Computed values

Cs4Ga3BSe12 [P1] was studied in SevenNet-0 (machine-learned potential), where its unit cell volume (20 atoms) equals 689.8 Å³.

cinnabar (mercury sulfide) was studied in rev-vdW-DF2, where its unit cell volume equals 144.9 Å³ and its number of formula units Z equals 3.

HfGeS2 [R-3m] was studied in PET-OMat-S (machine-learned potential), where its unit cell volume (hexagonal axes, 12 atoms) equals 270.4 Å³.

CrPSe₃ [R3̄] was studied in r²SCAN+rVV10, where its unit cell volume (hexagonal axes) equals 654.6 Å³ and its number of atoms in the cell equals 30.

Li2HfWO6 [C2] was studied in PBE, where its unit cell volume (Z = 2) equals 252.1 Å³.

PbHfO₃ (lead hafnate) [P4mm] was studied in PBEsol, where its unit cell volume equals 70.05 Å³ and its number of atoms in the cell equals 5.

Within HSE06, vacancy-ordered double perovskite cesium tellurium chloride is found to have a unit cell volume (36 atoms) of 1237 Å³.

Within r2SCAN, RaSrBiSbO6 [F-43m] is found to have a unit cell volume of 629.8 Å³, a number of formula units Z of 4 and a volume per atom of 15.75 Å³.

CuAuSn [R-3m] was studied in SOGGA11, where its unit cell volume (hexagonal axes) equals 357.1 Å³ and its number of formula units Z equals 6.

Within r²SCAN+rVV10, BiAuBa₂ [Fm3̄m] is found to have a unit cell volume (Z = 4) of 567.4 Å³.

Within r²SCAN+rVV10, Cd₃LaAs₃ [P6₃/mmc] is found to have a unit cell volume of 365.3 Å³ and a number of atoms in the cell of 14.

Ga₂NP [P3m1] was studied in PBEsol, where its unit cell volume equals 62.07 Å³ and its number of formula units Z equals 1.

Within LDA, TiGe₂O₆ [C222] is found to have a unit cell volume of 312.3 Å³, a number of formula units Z of 2 and a volume per atom of 17.35 Å³.

Within r2SCAN, Ni5Si [Cmmm] is found to have a unit cell volume (12 atoms) of 125.3 Å³.

ZnCs₂Po₂ [Ibam] was studied in r²SCAN+rVV10, where its unit cell volume (20 atoms) equals 894.2 Å³.

Within WC, PbBiO2Br [I4mm] is found to have a unit cell volume (10 atoms) of 199.6 Å³.

Within PBE, hcp lanthanum [P6₃/mmc] is found to have a unit cell volume of 75.31 Å³ and a number of atoms in the cell of 2.

BiSbTe₂S [P2/m] was studied in LDA, where its unit cell volume equals 293.5 Å³ and its number of atoms in the cell equals 10.

SnCuRuSc [F4̄3m] was studied in r2SCAN, where its unit cell volume equals 261.7 Å³ and its number of atoms in the cell equals 16.

Within r2SCAN, In₃Ga₅Sb₈ [P3m1] is found to have a unit cell volume of 499.7 Å³, a number of atoms in the cell of 16 and a volume per atom of 31.23 Å³.

Within PBEsol, Na2Cu2HfTe4 [C2/m] is found to have a unit cell volume (18 atoms) of 445.9 Å³ and a volume per atom of 24.77 Å³.

Ni₄LaSb₂ [R3̄m] was studied in MACE-MPA-0 (machine-learned potential), where its unit cell volume (hexagonal axes, 21 atoms) equals 373.9 Å³.

Within PBEsol, zinc-blende aluminum phosphide [F4̄3m] is found to have a unit cell volume (8 atoms) of 163.6 Å³.

Within r²SCAN+rVV10, Nb₂Ag₂S₅ [P3̄m1] is found to have a unit cell volume of 171.1 Å³ and a number of formula units Z of 1.